First-principles data

Calculations on Sr3GeH2 (Cmcm) with DFT-HSE06 yield a calculated direct gap Eg^dir of 0.77 eV and a calculated SOC-corrected band gap of 0.76 eV.
Calculations on In2SeS2 (I41md) with r²SCAN and r²SCAN+rVV10 yield an ordinary refractive index of 2.208 and an index of refraction for c-polarized light of 2.152.
Calculations on Ta4Zr2C3 (P3m1) with DFT-PBEsol yield a V/N of 14 Å^3/atom.
With DFT-r2SCAN, we obtain for Ba4CaF10 (I4/m) an average frequency weighted by the Ba partial VDOS of 111 cm-1, an average frequency weighted by the Ca partial VDOS of 186 cm-1 and an average frequency weighted by the F partial VDOS of 225 cm-1.
With r²SCAN+rVV10, we obtain for Cs2Pt3S4 (Fmmm) (at a temperature of 600 K) a median heat-carrier speed in the most thermally conductive direction of 1.4 km s⁻¹ and a median τph (heat carriers, highest-κ direction) of 4.7 ps.
With r²SCAN+rVV10, we obtain for WMoTeSe3 (P-6m2) (at 600 K) a 3rd-order/2nd-order force ratio in percent for thermal displacements with classical statistics of 18, a Γ_4ph as a percentage of Γ_total for heat-carrying phonons of 4 and a Wigner coherence term as a percentage of total κL of 0.00.
Calculations on Ti2PdAu (P4/mmm) with DFT-r2SCAN yield a Néel temperature of 155 K, a molecular-field ordering temperature of 368 K and an energy span of the magnon dispersion of 571 meV.
Calculations on a Zr(0001) [P63/mmc] contact to La2O3(0001) [P-3m1] with r²SCAN+rVV10 with HSE06 band edges (remark: this method failed a lab check: a barrier's change between two metals on one substrate) yield a Schottky barrier height for electrons of 1.04 eV and a Schottky barrier height for holes of 4.23 eV.